DFT results

h-BN in P6_3/mmc | r2SCAN+rVV10 | lowest optical phonon at the zone centre (negative if imaginary) 52.25 cm⁻¹ | mean lattice thermal conductivity at 300 K 227.7 W/(m K) | lattice thermal conductivity across the c axis at 300 K 338.5 W/(m K) | mean lattice thermal conductivity at 300 K with a single isotope of each element 283.8 W/(m K) [expt.: thermal conductivity 25.1 W/(m K) (hexagonal, ceramic), thermal conductivity 400 W/(m K) (hexagonal, in the basal plane, 298 K, bulk, approximate)]
Pd2ZnNa2O6 in C2/m | r²SCAN | electron mass (along b) 1.6 m_e | electron mass (at 18° from a) 1.9 m_e | electron mass (at 18° from the normal to the ab plane) 3.4 m_e
ZnAg2Sr2 in C2/m | r²SCAN | field gradient Vzz (Zn) 2.11 ×10²¹ V/m² | field gradient's asymmetry (Zn) 0.30 | quadrupole coupling size (Zn) 6.21 MHz | highest NQR line (Zn) 1.83 MHz
InTlAs2O7 in P-1 | r²SCAN | electron mass (at 17° from b) 1.2 m_e | electron mass (at 19° from the normal to the ab plane) 2.2 m_e | electron mass (at 10° from the normal to the bc plane) 4.4 m_e
CsHF2 in R-3m | SevenNet-l3i5 (machine-learned potential) | lowest optical phonon at the zone centre (negative if imaginary) 83.21 cm⁻¹
CaPt2Zn4 in P42/mnm | r²SCAN | interband ε2 (3 eV) 11 | interband ε2 (5 eV) 5.1
Heusler GaTiCo2 | r2SCAN+D4 | spin moment of Co 1.15 μB
MgLi2B2 in R-3m, spin-orbit: if heavy | r2SCAN with the coupling to phonons | Sommerfeld coefficient γ in r2SCAN, with any correction for spin-orbit coupling 3.43 mJ/(mol K²)